First-principles data

When Mg3CuAg4 (space group I4/mmm) is calculated with r²SCAN (remark: metallic, and in good metals electrons carry most of the heat), the B/G is 3.00, the v_l is 4.08 km/s, the transverse elastic wave velocity v_t is 1.96 km/s, the v_m is 2.20 km/s, the Debye temp. is 255 K and the minimum lattice contribution to the thermal conductivity is 0.67 W/mK. We ran r2SCAN+U on rhombohedral MnGe(BO₃)₂ (space group R-3) and found that its B/G is 1.96, its v_l is 7.99 km/s, its transverse elastic wave velocity v_t is 4.40 km/s, its v_m is 4.91 km/s, its Debye temp. is 697 K and its minimum lattice contribution to the thermal conductivity is 2.1 W/mK. When hexagonal LaAuGa (space group P-6m2) is calculated with r²SCAN (remark: metallic, and in good metals electrons carry most of the heat), the B/G is 2.38, the v_l is 3.60 km/s, the transverse elastic wave velocity v_t is 1.87 km/s, the v_m is 2.09 km/s, the Debye temp. is 217 K and the minimum lattice contribution to the thermal conductivity is 0.50 W/mK. We ran r2SCAN+rVV10 on OsOCl2 (space group Immm) and found that its B/G is 1.45, its v_l is 4.31 km/s, its transverse elastic wave velocity v_t is 2.58 km/s, its v_m is 2.86 km/s, its Debye temp. is 323 K and its minimum lattice contribution to the thermal conductivity is 0.76 W/mK. We ran r²SCAN on hexagonal MgHf₅ (space group P-62m) (remark: metallic, and in good metals electrons carry most of the heat) and found that its B/G is 1.66, its v_l is 3.93 km/s, its transverse elastic wave velocity v_t is 2.27 km/s, its v_m is 2.52 km/s, its Debye temp. is 268 K and its minimum lattice contribution to the thermal conductivity is 0.60 W/mK. When orthorhombic ScZr₂Ru (space group Immm) is calculated with r²SCAN (remark: metallic, and in good metals electrons carry most of the heat), the B/G is 1.75, the v_l is 5.33 km/s, the transverse elastic wave velocity v_t is 3.04 km/s, the v_m is 3.37 km/s, the Debye temp. is 368 K and the minimum lattice contribution to the thermal conductivity is 0.85 W/mK. We ran r²SCAN on hexagonal YScMg₆ (space group P-6m2) (remark: metallic, and in good metals electrons carry most of the heat) and found that its B/G is 2.07, its v_l is 5.45 km/s, its transverse elastic wave velocity v_t is 2.96 km/s, its v_m is 3.30 km/s, its Debye temp. is 341 K and its minimum lattice contribution to the thermal conductivity is 0.76 W/mK. When rhombohedral KLi₆TaO₆ (space group R-3m) is calculated with r²SCAN, the B/G is 1.89, the v_l is 6.42 km/s, the transverse elastic wave velocity v_t is 3.57 km/s, the v_m is 3.98 km/s, the Debye temp. is 551 K and the minimum lattice contribution to the thermal conductivity is 1.6 W/mK. We ran r²SCAN on triclinic InPO₄·H₂O (space group P-1) and found that its B/G is 1.50, its v_l is 5.48 km/s, its transverse elastic wave velocity v_t is 3.25 km/s, its v_m is 3.60 km/s, its Debye temp. is 492 K and its minimum lattice contribution to the thermal conductivity is 1.4 W/mK. We ran r²SCAN on tetragonal AgBiF₄ (space group I4₁/amd) and found that its B/G is 3.60, its v_l is 3.98 km/s, its transverse elastic wave velocity v_t is 1.79 km/s, its v_m is 2.02 km/s, its Debye temp. is 243 K and its minimum lattice contribution to the thermal conductivity is 0.69 W/mK. When monoclinic cadmium hypophosphite (space group C2/c) is calculated with r2SCAN+rVV10, the B/G is 2.77, the v_l is 3.44 km/s, the transverse elastic wave velocity v_t is 1.70 km/s, the v_m is 1.91 km/s, the Debye temp. is 250 K and the minimum lattice contribution to the thermal conductivity is 0.74 W/mK. When tetragonal LaY₅Cu₄ (space group P4/mmm) is calculated with r²SCAN (remark: metallic, and in good metals electrons carry most of the heat), the B/G is 1.84, the v_l is 4.09 km/s, the transverse elastic wave velocity v_t is 2.29 km/s, the v_m is 2.55 km/s, the Debye temp. is 265 K and the minimum lattice contribution to the thermal conductivity is 0.58 W/mK. We ran r²SCAN on monoclinic VPd₂Pt₃ (space group P2₁/m) (remark: metallic, and in good metals electrons carry most of the heat) and found that its B/G is 2.49, its v_l is 4.68 km/s, its transverse elastic wave velocity v_t is 2.39 km/s, its v_m is 2.68 km/s, its Debye temp. is 326 K and its minimum lattice contribution to the thermal conductivity is 0.88 W/mK. We ran r²SCAN on orthorhombic V₃CrIr₄ (space group Cmmm) (remark: metallic, and in good metals electrons carry most of the heat) and found that its B/G is 2.01, its v_l is 5.42 km/s, its transverse elastic wave velocity v_t is 2.97 km/s, its v_m is 3.31 km/s, its Debye temp. is 412 K and its minimum lattice contribution to the thermal conductivity is 1.1 W/mK. When tetragonal Ca₄BiSbO (space group I4mm) is calculated with r2SCAN+rVV10, the B/G is 1.45, the v_l is 4.53 km/s, the transverse elastic wave velocity v_t is 2.72 km/s, the v_m is 3.01 km/s, the Debye temp. is 303 K and the minimum lattice contribution to the thermal conductivity is 0.64 W/mK. We ran r²SCAN on tetragonal MgZrIn₂ (space group P4/mmm) (remark: metallic, and in good metals electrons carry most of the heat) and found that its B/G is 1.50, its v_l is 4.77 km/s, its transverse elastic wave velocity v_t is 2.83 km/s, its v_m is 3.13 km/s, its Debye temp. is 336 K and its minimum lattice contribution to the thermal conductivity is 0.75 W/mK.